Calculated properties

According to r2SCAN, Li₂TiWN₄ [Pc, No. 7] has a cell volume V of 195.0 Å³ and a number of formula units Z of 2.
According to r2SCAN, Sr2Au3Ga [Fmmm] has a cell volume V of 1220 Å³ and a number of formula units Z of 8.